NiSc2S4 (C2/m) by r²SCAN+rVV10 (remark: not the ground state) => K0 48 GPa
trigonal Ag2Li7 (P-31m) by LDA => K0 34 GPa